Simulation summary

compound	space group	system	theory	remark	result
rhombohedral In4ZrSe2S6	No. 160	-	DFT-HSE06	-	computed energy band gap 1.69 eV
orthorhombic KNa2GaO3	No. 62	-	DFT-HSE06	-	clamped-ion dielectric permittivity ε(∞) 2.69; index of refraction 1.64; birefringence δ 0.016; R (below E_g) 0.059; α_e 8.67 Å³ per formula unit
RbRhIO6	P312	-	DFT-r2SCAN	-	effective mass of electrons 6.10 m₀
orthorhombic Ba4Pt3Cu	No. 25	-	DFT-r2SCAN	-	elastic modulus c11 63.7 GPa; elastic modulus c12 30.4 GPa; elastic modulus c13 28.5 GPa; elastic modulus c22 62.8 GPa; elastic modulus c23 27.9 GPa; elastic modulus c33 49.5 GPa
FePd2Ag	P4/mmm	-	DFT-r2SCAN	-	E_f -0.13 eV/atom
monoclinic CoI2O6	No. 4	(001) surface plane, film 9.3 angstroms in thickness	LDA+U	doubtful: it includes the strain energy of another functional's geometry	specific surface energy 1.02 J/m2
monoclinic ScSb3SeTe5	No. 6	-	rVV10	-	cell volume per atom 32.6 Å³ per atom
tetragonal Rb4OBr2	No. 139	-	HSE06+SOC	-	undoped electrical conductivity over relaxation time at 900 K 0.00029 ×10¹⁸ per Ω m s
rhombohedral ZnAl4As4Se	No. 160	negative charge carriers (e⁻)	HSE06+SOC	-	(S²σ/τ)_max at T = 300 K 8.9 ×10¹⁰ W/(m K² s); (S²σ/τ)_max at T = 600 K 22 ×10¹⁰ W/(m K² s); (S²σ/τ)_max at T = 900 K 36 ×10¹⁰ W/(m K² s)
rhombohedral TiTaMo2O6	No. 146	-	DFT-r2SCAN	-	lowest zone-center optical phonon frequency (negative if imaginary) -126.2 cm⁻¹
orthorhombic BaCu2SiS4	No. 23	negative charge carriers (e⁻)	r²SCAN+SOC	-	(S²σ/τ)_max at T = 300 K 3.6 ×10¹⁰ W/(m K² s); (S²σ/τ)_max at T = 600 K 12 ×10¹⁰ W/(m K² s); (S²σ/τ)_max at T = 900 K 23 ×10¹⁰ W/(m K² s)
Zr2SSe2Te	Pm	+0.8% uniaxial strain along [001]	rVV10	-	lowest zone-center optical phonon frequency (negative if imaginary) 48.25 cm⁻¹
perovskite GdScO3(110) on hexagonal GaN(10-10)	-	-	r²SCAN+rVV10 with HSE06 band edges	4f levels left out	valence band offset ΔE_v (positive if lower in GaN) -1.15 eV; conduction band offset ΔE_c (positive if lower in GaN) 1.94 eV
orthorhombic ZrNb2Sb	No. 63	-	DFT-r2SCAN	-	ratio of absorption cross-section to particle volume for a small sphere suspended in water at wavelengths of 400 to 700 nm 13 μm²/μm³; ratio of absorption cross-section to particle volume for a small sphere suspended in water at wavelengths of 700 to 1350 nm 4.8 μm²/μm³
monoclinic YAu8In2	No. 12	-	DFT-r2SCAN	-	principal component of the electric field gradient at the yttrium site 6.58 ×10²¹ V/m²; Y-site field-gradient asymmetry parameter 0.38; principal component of the electric field gradient at the indium site 7.21 ×10²¹ V/m²; In-site field-gradient asymmetry parameter 0.90; In NQCC (absolute value) 135 MHz; highest In NQR frequency 20.9 MHz
Ca4Cu4TeSSe4	P-1	-	DFT-HSE06	-	computed smallest valence-to-conduction band gap at the same k-point 2.056 eV
monoclinic Cu2SnF8	No. 12	-	DFT-r2SCAN	-	1D u_rms(Cu) at 0 K 0.045 Å; 1D u_rms(Sn) at 0 K 0.035 Å; 1D u_rms(F) at 0 K 0.067 Å
triclinic C9H9CuNO2S	No. 2	-	r²SCAN+rVV10	-	carbon 2p occupation number per atom 2.7; DOS-weighted average of E − E_VBM over occupied C 2p states -5.75 eV; oxygen 2p occupation number per atom 4.5; DOS-weighted average of E − E_VBM over occupied O 2p states -4.63 eV; sulfur 3p occupation number per atom 4.4; DOS-weighted average of E − E_VBM over occupied S 3p states -2.62 eV
trigonal Li7Mg2	No. 162	-	DFT-r2SCAN	-	magnetization M 0.00 μB per atom
orthorhombic Sr2GaAlSe5	No. 36	-	r²SCAN+rVV10	-	effective mass of electrons 0.38 m₀
tetragonal SrGaAlSe4	No. 125	at a temperature of 300 K	r²SCAN+rVV10	-	lattice thermal conductivity κ_L in the a direction 2.0 W m-1 K-1; lattice thermal conductivity along [010] 2.0 W m-1 K-1; LTC along the c-axis 4.5 W m-1 K-1
Sc5Hf	Amm2	-	DFT-r2SCAN	-	K_0 64 GPa
monoclinic TiTeO5	No. 14	-	DFT-r2SCAN	-	magnetization M 0.00 μB per atom
tetragonal Rb2KCd2Cl7	No. 139	-	r²SCAN+rVV10	-	rubidium 4p occupation number per atom 6.0; DOS-weighted average of E − E_VBM over occupied Rb 4p states -8.84 eV; potassium 3p occupation number per atom 6.0; DOS-weighted average of E − E_VBM over occupied K 3p states -11.81 eV; cadmium 4d occupation number per atom 10; DOS-weighted average of E − E_VBM over occupied Cd 4d states -6.64 eV
HfZrMn4	F-43m	-	DFT-PBEsol	-	lowest zone-center optical phonon frequency (negative if imaginary) 132.9 cm⁻¹
tetragonal Sn5As4S	No. 139	-	DFT-r2SCAN	-	ratio of absorption cross-section to particle volume for a small sphere suspended in water at wavelengths of 400 to 700 nm 8.8 μm²/μm³; ratio of absorption cross-section to particle volume for a small sphere suspended in water at wavelengths of 700 to 1350 nm 4.6 μm²/μm³
tetragonal HfNbGe2Sb2	No. 99	-	DFT-r2SCAN	-	ρ × λ (worst axis) 78.7 ×10⁻¹⁶ Ω m²
cubic scandium sesquioxide	-	vacancy–silicon defect pair (V_Sc–Si_Sc)	DFT-r2SCAN	the host may rearrange around Si_Sc–v_Sc(+1)	metastable (+/0) thermodynamic transition level above the valence band edge 1.10 eV
non-crystalline La2O3-Ta2O5-ZrO2 (14.8 mol% ZrO2 and 13 mol% Ta2O5, balance La2O3)	-	-	r²SCAN+rVV10	a learned potential made the glass; this method failed its lab check; its conductivities tend to be low	thermal conductivity at 600 K from Allen-Feldman theory 0.795 W m-1 K-1
orthorhombic ErIrSi	No. 62	-	DFT-r2SCAN	-	reflectivity (450 nm) 42 %; reflectivity (550 nm) 41 %; reflectivity (633 nm) 41 %; reflectivity (650 nm) 42 %
tetragonal In2AlSb3	No. 119	-	r²SCAN+SOC	The undoped crystal's own electrons and holes change the coefficient by 10 μV/K or more up to 10¹⁹ per cm³ at 900 K, and the second set's often at heavier doping and lower temperature too. Those values hang on the gap, and on giving electrons and holes the same relaxation time. r2SCAN usually makes a gap too narrow. HSE06 gives these bands a gap of 0.70 eV	S (undoped, τ ∝ 1/DOS, 300 K) -823 μV K⁻¹; S (undoped, τ ∝ 1/DOS, 600 K) -414 μV K⁻¹; S (undoped, τ ∝ 1/DOS, 900 K) -283 μV K⁻¹
hexagonal Ti4GaSn	No. 187	-	r²SCAN+rVV10	-	modulus of rigidity 72 GPa; modulus of elasticity in tension 180 GPa